According to r2SCAN+rVV10, calcium cadmium copper oxide (CaCdCu4O6) in P2_1/m, monoclinic has a unit cell volume (24 atoms) of 281.6 Å³. According to DFT (PBEsol), potassium isocyanate in Amm2, orthorhombic has a unit cell volume of 154.8 Å³ and a number of formula units Z of 2.